Calculated properties

crystal & symmetry & case & functional & remark & result \\
\hline
KYMgBr$_6$ & No. 163 & - & r²SCAN+rVV10 & - & electron density of states mass 2.9 m_e; effective density of conduction states at 300 K 1.2e+20 per cm³; distance to the next conduction band 0.00 eV; hole mass 4.4 m_e; hole density of states mass 9.4 m_e; effective density of valence states at 300 K 7.3e+20 per cm³ \\
Sc$_4$RuRh & No. 97 & under 4 GPa & GGA-PBEsol & - & bulk modulus 117 GPa \\
Sc$_2$Mo$_3$O$_{12}$ & No. 60 & - & r2SCAN meta-GGA & - & static permittivity 8.9 \\
SrYSi$_3$ & No. 63 & - & r2SCAN meta-GGA & - & field gradient Vzz (Sr) -0.92 ×10²¹ V/m²; field gradient's asymmetry (Sr) 0.17; quadrupole coupling size (Sr) 6.77 MHz; highest NQR line (Sr) 1.13 MHz; field gradient Vzz (Y) 2.47 ×10²¹ V/m²; field gradient's asymmetry (Y) 0.94 \\
Y$_3$NbO$_7$ & No. 20 & - & r2SCAN meta-GGA & - & elastic constant (C44) 100 GPa; elastic constant (C55) 95.3 GPa; elastic constant (C66) 67.7 GPa \\
Fe$_2$CrGe & No. 216 & - & r2SCAN meta-GGA & - & net moment 0.49 μB/atom \\
Ag$_3$GaAl$_6$ & No. 164 & - & r2SCAN meta-GGA & - & electrons per atom (filled shells, Ag 4d) 9.8; band centre from the Fermi level (filled shells, Ag 4d) -5.80 eV; electrons per atom (filled shells, Ga 4s) 1.2; band centre from the Fermi level (filled shells, Ga 4s) -5.31 eV; electrons per atom (filled shells, Ga 4p) 1.9; band centre from the Fermi level (filled shells, Ga 4p) -4.72 eV \\
TiCu2Si2 & I4/mmm & - & r2SCAN meta-GGA & - & theoretical band gap 0.00 eV \\
KNaPa2S5 & I4/mcm & - & r2SCAN meta-GGA & - & energy of formation -1.77 eV/atom \\
TiCoRuGa & No. 216 & - & r2SCAN meta-GGA & - & states at the Fermi level 0.065 per eV per atom \\
Ba2Zn2As2O & C2/m & at 300 K & r2SCAN meta-GGA & - & cubic forces at classical thermal displacements percent of harmonic 23; four phonon percent of heat carrying phonons scattering 10; tunnelling percent of conductivity 5 \\
Y$_4$Au$_3$Al & No. 25 & point defect Au$_{\mathrm{Y}}$ (q = 0) (next to 4 Al and 3 Au), 32-site supercell, all Δμ = 0 relative to the elemental phases & GGA-PBEsol & - & defect formation energy 0.42 eV \\
Cu$_2$AgAu$_3$ & No. 123 & - & HSE06 hybrid DFT & - & theoretical band gap 0.00 eV \\
HgP & R-3m & - & G₀W₀@r²SCAN (with r²SCAN's spin-orbit coupling added) & - & theoretical least direct gap by G0W0 with spin-orbit coupling 1.26 eV; theoretical excess of the least direct gap over the band gap by G0W0 with spin-orbit coupling 0.52 eV \\
NbB(010)/Mg$_3$P$_2$(110) interface & - & - & r²SCAN+rVV10 & this method failed a lab check: work of separation & work of separation 2.54 J/m² \\
Cd$_2$Zn$_3$Se$_5$ & No. 160 & at the lattice parameters of Mg$_2$Zn$_3$Se$_5$ & rSCAN & - & theoretical band gap 1.32 eV \\
Cu$_5$S$_4$Te & No. 82 & - & MACE-MPA-0 (machine-learned potential) & - & shear modulus (Hill average) 17.43 GPa; Young's modulus (Hill average) 48.31 GPa; elastic constant C11 90.34 GPa; elastic constant C12 59.82 GPa; elastic constant C13 63.78 GPa; elastic constant C33 80.79 GPa \\
M-YTaO$_4$ & No. 15 & electrons in the conduction band & r²SCAN + spin-orbit coupling & - & Seebeck coefficient at 300 K (doping 1e+18 per cm³) -648 μV/K; Seebeck coefficient at 300 K (doping 1e+19 per cm³) -450 μV/K; Seebeck coefficient at 300 K (doping 1e+20 per cm³) -256 μV/K; Seebeck coefficient at 300 K (doping 1e+21 per cm³) -92 μV/K \\
Zn3BeS4 & R3m & - & r²SCAN + spin-orbit coupling & - & valence spin splitting 0.00 meV; conduction spin splitting 0.00 meV \\
C$_{58}$Si$_{32}$B$_{10}$ glass (mass density 2.629 g cm⁻³) & - & - & r²SCAN+rVV10 & a learned potential made the glass & harmonic heat capacity (100 K) 0.162 J/(g K); harmonic heat capacity (150 K) 0.337 J/(g K); harmonic heat capacity (200 K) 0.509 J/(g K); harmonic heat capacity (250 K) 0.663 J/(g K); harmonic heat capacity (300 K) 0.792 J/(g K); harmonic heat capacity (400 K) 0.985 J/(g K) \\
KGa$_6$ & No. 221 & - & r2SCAN meta-GGA & - & energy of formation 0.01 eV/atom \\
AlAs(001)/MoSi$_2$ interface & - & - & r2SCAN meta-GGA & - & interface energy 2.19 J/m² \\
Ba$_2$RhIn & No. 38 & - & r2SCAN meta-GGA & - & permittivity at 633 nm (ε1) -1.5; permittivity at 633 nm (ε2) 15 \\
ScCu$_4$ZnAl$_2$ & No. 166 & - & r2SCAN meta-GGA & - & field gradient Vzz (Sc) -1.77 ×10²¹ V/m²; field gradient's asymmetry (Sc) 0.00; quadrupole coupling size (Sc) 9.41 MHz; highest NQR line (Sc) 2.02 MHz; field gradient Vzz (Zn) 0.07 ×10²¹ V/m²; field gradient's asymmetry (Zn) 0.00 \\